DFT results

Formula	Symmetry	Functional	Re εr at 633 nm wavelength	Imaginary relative permittivity (2nk) at 633 nm
monoclinic Ca3Rh2As4	C2/m	DFT (r2SCAN)	-0.66	14
Rh2GaAl	Fm-3m	DFT (r2SCAN)	2.0	14
trigonal Mg6Rh2Ir	P-3m1	DFT (r2SCAN)	-7.5	17
SrGaSn	P63/mmc	DFT (r2SCAN)	10	22
monoclinic Y6C2OS3	C2/m	DFT (r2SCAN)	4.7	2.2
orthorhombic Pd2Au3In	Fddd	DFT (r2SCAN)	-7.3	10
monoclinic Hf5TiC6	C2/m	DFT (r2SCAN)	3.8	15
cubic Mn3Ni9Ga3Al	Pm-3m	DFT (r2SCAN)	0.45	16
hexagonal ordered Hf0.5Ti0.5Sb0.5As0.5	P-6m2	DFT (r2SCAN)	6.0	18
tetragonal Y4Mg3	I4/mmm	DFT (r2SCAN)	-1.5	17
tetragonal Ti2Ta2In	I4/mmm	DFT (r2SCAN)	-5.0	23
tetragonal PrCu2Si2	I4/mmm	DFT (r2SCAN)	0.30	20
orthorhombic Ca2Au3In4	Pnma	DFT (r2SCAN)	-5.4	22
monoclinic Y3Ir2Si4	C2/m	DFT (r2SCAN)	-2.1	13
trigonal Ba3Bi2ZnO9	P-3m1	DFT (r2SCAN)	4.7	2.0
cubic LaAu4Sb	F-43m	DFT (r2SCAN)	3.4	26
Ca2Pt3	Cmce	DFT (r2SCAN)	2.5	14
Zn2In2Sn	P2/m	DFT (r2SCAN)	-40	21
tetragonal ScNiBN	P4/nmm	DFT (r2SCAN)	3.1	7.4
orthorhombic Ca2Au4In3	Cmce	DFT (r2SCAN)	-17	15
tetragonal HfNb2Sn	P4/mmm	DFT (r2SCAN)	2.0	26
cubic MgTi3N	Pm-3m	DFT (r2SCAN)	5.2	24
hexagonal LiHg3	P6_3/mmc	DFT (r2SCAN)	-18	29
trigonal Fe2Zn	P-3m1	DFT (r2SCAN)	-1.5	17